First-principles data

| Formula | Symmetry | Theory | ρλ product along the least favorable axis [×10⁻¹⁶ Ω m²] |
|---|---|---|---|
| tetragonal In8 Se1 | I4/mmm | DFT (r2SCAN) | 15.4 |